First-principles data

Pr2O2(CN2) (P-3m1, trigonal)
functional: DFT (r2SCAN)
Vzz at the N nucleus: 1.36 ×10²¹ V/m²
nitrogen electric field gradient (EFG) asymmetry parameter: 0.00
N quadrupolar coupling constant CQ (absolute value): 0.671 MHz
maximum nitrogen nuclear quadrupole resonance (NQR) frequency: 0.503 MHz